Simulation summary

At the DFT (PBEsol) level, cubic ScHfOs₂ (space group Fm3̄m, cubic) shows a volume of the unit cell (Z = 4) of 261.8 Å³.